First-principles data

At the r2SCAN shifted to the HSE06 gap level, Ca2AgP [P21/m] shows a calculated onset above band gap of 0.43 eV, an onset of direct absorption at 10 per μm of 1.04 eV, a direct absorption at 589 nm of 40 per μm and an efficiency of an ideal solar cell 0.5 μm thick by direct absorption of 6.9 %.
At the HSE06 hybrid DFT level, the (20-1) surface of InSb2S4F [C2/m] (terminated by 2 S over Sb, from the bulk band edges) shows a surface electron affinity of 4.16 eV.
According to r2SCAN+U, Cu6BiO8Br [Fm-3m] has a sizes of spin moments (with spin-orbit coupling, Cu) of 0.65 μB.
At the r2SCAN meta-GGA level, MgNiAl4 [Pmma] shows a mean Bader basin volume (Mg) of 7.0 Å³, a mean Bader basin volume (Ni) of 31.6 Å³ and a mean Bader basin volume (Al) of 14.6 Å³.